Simulation summary

| Crystal | Symmetry | System | Functional | Result |
|---|---|---|---|---|
| orthorhombic Y<sub>2</sub>Ir<sub>3</sub>Si<sub>5</sub> | Ibam | - | r2SCAN | shear modulus G 72.7 GPa; elastic modulus (E) 192 GPa; Poisson ratio (ν) 0.32; density 9.00 g/cc; bulk modulus (K) 175 GPa; universal anisotropy factor A<sub>U</sub> 0.37 |
| tetragonal HfMn<sub>2</sub>As<sub>2</sub> | I4/mmm | - | HSE06 | D(E) averaged from about 0.2 eV below to about 0.2 eV above E<sub>F</sub> 0.433 states/eV per atom; Hill-averaged shear modulus G<sub>H</sub> 76.42 GPa; Young's modulus (Voigt–Reuss–Hill average) 202.5 GPa; elastic constant C<sub>11</sub> 305.0 GPa; elastic constant C<sub>12</sub> 128.2 GPa; elastic constant C<sub>13</sub> 136.5 GPa |
| rhombohedral Hf<sub>2</sub>Ru<sub>3</sub>Sb<sub>2</sub> | R3m | evaluated at temperature T = 600 K | r2SCAN | wavenumber below which modes carry 50% of the heat in a polycrystal with 100 nm grains 84 cm-1; wavenumber below which modes carry 90% of the heat in a polycrystal with 100 nm grains 170 cm-1 |
| orthorhombic Ba<sub>2</sub>C<sub>20</sub>F<sub>3</sub> | Pmmm | - | r2SCAN | shear modulus G 67 GPa; elastic modulus (E) 163 GPa |
| monoclinic CdGa<sub>4</sub>As<sub>4</sub>S | Cm | - | r2SCANh | electronic part of the relative permittivity (ε<sub>el</sub>) 9.55; min. optical phonon freq. (Γ point) 55 cm-1; highest optical phonon frequency for q → 0 including the nonanalytic term 329 cm-1 |
| cementite-type tricobalt carbide (100) | - | outermost layer Co, subsurface C | r2SCAN | surface formation energy 2.63 J/m2 |
| tetragonal Nb<sub>3</sub>Au<sub>2</sub> | I4/mmm | - | r2SCAN | average linear thermal expansion coefficient at 300 K 8.7 ppm/°C; mean CLTE, 300 K to 1000 K 9.0 ppm/°C; coefficient of thermal expansion at 300 K in the full quasiharmonic approximation 9.2 ppm/°C; electronic contribution to the CTE 0.1 ppm/°C; mode-averaged Grüneisen parameter ⟨γ⟩ at T = 300 K 2.10; thermal pressure coefficient at 300 K 4.8 MPa/K |
| tetragonal Sc<sub>5</sub>Mg<sub>2</sub>Cu<sub>2</sub>In | P4/mbm | - | r2SCAN | mean Bader charge on scandium atoms 1.33 e; mean Bader charge on magnesium atoms 0.60 e; mean Bader charge on copper atoms -2.82 e; mean Bader charge on indium atoms -2.23 e |